formula	symmetry	functional	total spin moment per formula unit [μB]
BaPtS2	Cmcm	r2SCAN+rVV10	0.00
Ca3CuNi2N3	Cccm	DFT (PBEsol)	0.00